{"formula": "tetragonal Zr3W2", "sg": "I4/mmm, tetragonal", "case": "constrained to the Ta3W2 lattice", "xc": "r2SCAN meta-GGA", "compression modulus [GPa]": 215}
{"formula": "C10H14O4Pd", "sg": "P21/c", "xc": "r2SCAN+rVV10", "2p-projected electron count per O site in the occupied bands": 4.6, "normalized first moment of the occupied O 2p projected density of states about the VBM [eV]": -4.81}
{"formula": "rhombohedral YAgO2", "sg": "R-3m, rhombohedral", "xc": "r2SCAN meta-GGA", "remark": "no self-trapped carrier was found", "self-trapping energy EST of a hole [eV]": 0.00}
{"formula": "orthorhombic Ag3MoBr8", "sg": "C222, orthorhombic", "xc": "r2SCAN+U+rVV10", "magnetization M [μB/atom]": 0.12}
{"formula": "orthorhombic Sr3WN4", "sg": "Pmn21, orthorhombic", "case": "N vacancy, 2a position (0, 0.82, 0.14), optimal growth conditions for forming this defect", "xc": "r2SCAN with HSE06 band edges", "remark": "further charges may be stable", "defect formation energy at mid-gap [eV]": 0.46}
{"formula": "Co0.375Ni0.625O", "sg": "Fm-3m, cubic", "case": "random solid solution", "xc": "r2SCAN+U", "atomic volume [A^3/atom]": 9.3}
{"formula": "cubic Ga4SbAs3", "sg": "P-43m, cubic", "xc": "r2SCAN+rVV10 and r2SCAN", "strongest IR peak position [cm⁻¹]": 256, "maximum IR mode intensity [km/mol]": 1314, "total IR intensity [km/mol]": 1338, "highest LO frequency of the IR-active modes [cm⁻¹]": 273}
{"formula": "P42/mnm CoGa3(111) on P-3m1 SrMg2As2(0001)", "xc": "r2SCAN+rVV10", "remark": "this method failed a lab check: work of separation", "work of separation (WoS) [J m⁻²]": 1.06}
{"formula": "rhombohedral Ba5Sr2", "sg": "R-3m, rhombohedral", "xc": "r2SCAN meta-GGA", "E_coh [eV per atom]": 1.98, "density ρ [g cm⁻³]": 3.26}
{"formula": "orthorhombic SrAgSn2", "sg": "Cmcm, orthorhombic", "xc": "r2SCAN meta-GGA", "real part of the dielectric constant at a wavelength of 633 nm": 3.2, "imaginary part of the dielectric function at 633 nm": 18}
{"formula": "monoclinic LaAg(CO3)2", "sg": "C2/c, monoclinic", "xc": "r2SCAN meta-GGA", "first-neighbor distance r(C–O) [angstrom]": 1.26, "first-neighbor distance r(Ag–O) [angstrom]": 2.20, "first-neighbor distance r(La–O) [angstrom]": 2.40}
{"formula": "monoclinic LiCaInN2", "sg": "P21/c, monoclinic", "xc": "r2SCAN meta-GGA", "atomic volume [A^3/atom]": 13.5}
{"formula": "rocksalt LaSb", "sg": "Fm-3m, cubic", "xc": "the RPA on the bulk modulus (on r2SCAN's orbitals)", "B0 (RPA) [GPa]": 60, "measured": "bulk modulus = 71.5 GPa"}
{"formula": "YMnF7", "sg": "P21/c", "xc": "r2SCAN+U", "average Bader charge of Y [e]": 2.45, "average Bader charge of Mn [e]": 2.32, "average Bader charge of F [e]": -0.68}
{"formula": "hexagonal Zr3CoNiPtAl3", "sg": "P-6, hexagonal", "xc": "r2SCAN meta-GGA", "N(EF) with SOC [per eV per atom]": 0.44, "E_coh (SOC) [eV per atom]": 5.45}
{"formula": "monoclinic Ba2InSbAs", "sg": "P21/m, monoclinic", "xc": "r2SCAN+rVV10", "N(EF) with SOC [per eV per atom]": 0.52}
{"formula": "tetragonal HgF", "sg": "I4/mmm, tetragonal", "case": "under 1 GPa", "xc": "optPBE-vdW", "remark": "without LO-TO splitting", "highest phonon wavenumber at q = 0 (without LO–TO splitting) [cm⁻¹]": 318}
{"formula": "monoclinic Y2Ru2Si2B", "sg": "C2/m, monoclinic", "xc": "r2SCAN meta-GGA", "Y 4d partial density of states at the Fermi level per eV per Y atom": 0.53, "Ru 4d partial density of states at the Fermi level per eV per Ru atom": 0.35, "Si 3p partial density of states at the Fermi level per eV per Si atom": 0.14, "B 2p partial density of states at the Fermi level per eV per B atom": 0.16}
{"formula": "Y2Co2SnGeC", "sg": "Cm", "xc": "HSE06 hybrid DFT", "magnitude of the largest Co magnetic moment within atomic spheres [Bohr magnetons]": 1.50}
{"formula": "CaSe(100) [Fm-3m] covered by Ca(100) [Fm-3m]", "xc": "r2SCAN+rVV10 with HSE06 band edges", "remark": "this method failed a lab check: a barrier's change between two metals on one substrate", "Schottky barrier Φn [eV]": 0.20, "Schottky barrier Φp [eV]": 2.65}
{"formula": "cubic CrAsS", "sg": "P213, cubic", "xc": "r2SCAN meta-GGA", "magnetization M [μB/atom]": 1.00}
{"formula": "P63/mmc Re(0001) on P63/mmc InSe(0001)", "xc": "r2SCAN+rVV10 with HSE06 band edges", "remark": "this method failed a lab check: a barrier's change between two metals on one substrate", "Schottky barrier Φn [eV]": -0.0739, "Schottky barrier Φp [eV]": 1.20}
{"formula": "alpha-GeTe", "case": "Ti incorporated on the Ge sublattice, defect formation energy minimized over growth conditions", "xc": "r2SCAN+rVV10 with HSE06 band edges", "charge-state +2 formation energy (EF at the VB maximum) [eV]": 1.05, "charge-state +1 formation energy (EF at the VB maximum) [eV]": 1.11, "charge-state 0 formation energy (EF at the VB maximum) [eV]": 1.43, "charge-state -3 formation energy (EF at the VB maximum) [eV]": 4.25, "charge-state -4 formation energy (EF at the VB maximum) [eV]": 5.18}
{"formula": "cubic V6SnSb", "sg": "Pm-3, cubic", "xc": "PBEsol+DMFT at 600 K with a fixed double counting, paramagnetic", "DMFT bandgap Eg in the PM phase [eV]": 0.0, "m*/m_band (DMFT)": 1.30, "Sommerfeld constant per formula unit calculated within DMFT [mJ/(mol K²)]": 24.2, "largest DMFT instantaneous on-site magnetic moment (z component) [Bohr magnetons]": 1.92, "largest screened local moment along one axis from paramagnetic DMFT [Bohr magnetons]": 0.20}